Formula; Space group; Theory; Result
InPt4Sn3Sr2; P-4m2; DFT (r2SCAN); "energy above hull 7 meV/atom; cohesive energy 4.70 eV/atom; states at Fermi level 0.50 per eV per atom; unenhanced Sommerfeld coefficient 11.9 mJ/(mol K²); density 10.22 g/cm³; formation energy with spin-orbit coupling -0.819 eV/atom"
AgAlTe2; I-42d; r²SCAN+rVV10, harmonic, at constant volume; harmonic heat capacity at 298 K by r2SCAN 94.4 J/(mol K)